{"formula": "TlLaP2Se6", "sg": "No. 14", "xc": "r2SCAN+rVV10", "volume of the unit cell (40 atoms) [Å³]": 1073, "volume per atom [Å³]": 26.83}
{"formula": "hcp Cd", "sg": "P63/mmc", "xc": "r²SCAN", "conventional cell volume (2 atoms) [Å³]": 44.24}
{"formula": "NaBaP", "sg": "No. 194", "xc": "r2SCAN+rVV10", "unit cell volume [Å³]": 168.6, "number of atoms in the cell": 6}
{"formula": "Cs7Sc15S18", "sg": "No. 148", "xc": "r2SCAN+rVV10", "unit-cell volume (hexagonal axes, Z = 3) [Å³]": 3866}
{"formula": "Cs4MgAs2", "sg": "No. 166", "xc": "LAK", "volume of the unit cell (hexagonal axes) [Å³]": 1051, "number of atoms in the cell": 21}
{"formula": "RbFeMo2O8", "sg": "No. 164", "xc": "r2SCAN+U", "volume of the unit cell (12 atoms) [Å³]": 210.8, "volume per atom [Å³]": 17.57}
{"formula": "Zn7Fe22O40", "sg": "No. 8", "xc": "r2SCAN+U", "unit cell volume [Å³]": 1506, "number of formula units Z": 2}
{"formula": "Pd5Sn", "sg": "No. 155", "xc": "MACE-MPA-0 (machine-learned potential)", "unit cell volume (hexagonal axes, 18 atoms) [Å³]": 291.7}
{"formula": "W3Si2", "sg": "No. 127", "xc": "LDA", "cell volume V (Z = 2) [Å³]": 140.2}
{"formula": "TiTaNbN3", "sg": "No. 5", "xc": "r²SCAN", "unit cell volume [Å³]": 124.1, "number of formula units Z": 2, "volume per atom [Å³]": 10.35}
{"formula": "Ca2SnS4", "sg": "No. 55", "xc": "r2SCAN+D3(BJ)-ATM", "unit cell volume [Å³]": 315.3, "number of atoms in the cell": 14}
{"formula": "Re2SeTe3", "sg": "P21/m", "xc": "rev-vdW-DF2", "cell volume [Å³]": 292.7, "number of formula units Z": 2, "volume per atom [Å³]": 24.39}
{"formula": "Ag2As2Se5", "sg": "No. 12", "xc": "r2SCAN+rVV10", "volume of the unit cell (18 atoms) [Å³]": 457.7}
{"formula": "NbV4Rh5", "sg": "P4/mmm", "xc": "PET-OMat-S (machine-learned potential)", "volume of the conventional unit cell [Å³]": 141.6, "number of formula units Z": 1}
{"formula": "La3Ni4Br", "sg": "No. 166", "xc": "r²SCAN", "conventional cell volume (hexagonal axes) [Å³]": 541.9, "number of atoms in the cell": 24, "volume per atom [Å³]": 22.58}
{"formula": "hexagonal CePO4", "xc": "r2SCAN+U", "volume of the conventional unit cell (18 atoms) [Å³]": 286.7, "volume per atom [Å³]": 15.93}
{"formula": "BiGeTe3", "sg": "No. 162", "xc": "r2SCAN+rVV10", "unit-cell volume (Z = 2) [Å³]": 340.4}
{"formula": "RuSi2", "sg": "Fm-3m", "xc": "GGA-PBEsol", "cell volume V [Å³]": 178.6, "number of formula units Z": 4}
{"formula": "Cd2SnBr6", "sg": "No. 12", "xc": "r2SCAN+D3(BJ)", "unit cell volume [Å³]": 555.4, "number of formula units Z": 2, "volume per atom [Å³]": 30.85}
{"formula": "D024 ZrPd3", "xc": "r2SCAN-L", "unit-cell volume [Å³]": 260.6, "number of atoms in the cell": 16}
{"formula": "Ti4AgC2Sb", "sg": "P-6m2", "xc": "r²SCAN", "unit cell volume [Å³]": 116.3, "number of atoms in the cell": 8, "volume per atom [Å³]": 14.53}
{"formula": "Sn3GeO8", "sg": "Immm", "xc": "HSE", "unit cell volume [Å³]": 272.4, "number of atoms in the cell": 24}
{"formula": "IrMoO5", "sg": "No. 2", "xc": "r2SCAN+rVV10", "unit cell volume [Å³]": 154.6, "number of atoms in the cell": 14}
{"formula": "Ti3Cu4Si4", "sg": "No. 71", "xc": "r²SCAN", "unit-cell volume [Å³]": 297.9, "number of atoms in the cell": 22}
{"formula": "Ho2Fe3Si5", "sg": "No. 128", "xc": "r²SCAN", "unit-cell volume (Z = 4) [Å³]": 576.8}
{"formula": "Cd4S2SeTe", "sg": "No. 6", "xc": "PET-OMAD-S (machine-learned potential)", "unit cell volume [Å³]": 222.3, "number of formula units Z": 1}
{"formula": "TiTaNb6", "sg": "No. 38", "xc": "SevenNet-0 (machine-learned potential)", "cell volume (Z = 2) [Å³]": 290.2}
{"formula": "Rb3Li2I5", "sg": "Immm", "xc": "r2SCAN+D3(BJ)-ATM", "unit-cell volume [Å³]": 755.3, "number of formula units Z": 2, "volume per atom [Å³]": 37.77}
{"formula": "ZnGePAs", "sg": "No. 160", "xc": "PET-OMat-S (machine-learned potential)", "unit-cell volume (hexagonal axes) [Å³]": 266.1, "number of atoms in the cell": 12}
{"formula": "Ba2Cd6BiSb", "sg": "No. 38", "xc": "GGA-PBEsol", "unit cell volume (20 atoms) [Å³]": 570.8, "volume per atom [Å³]": 28.54}
{"formula": "Ca4PdAg", "sg": "No. 124", "xc": "SevenNet-0 (machine-learned potential)", "volume of the conventional unit cell (12 atoms) [Å³]": 360.5, "volume per atom [Å³]": 30.04}
{"formula": "Zr3OS5", "sg": "Cm", "xc": "r2SCAN+rVV10", "cell volume (Z = 2) [Å³]": 392.0, "volume per atom [Å³]": 21.78}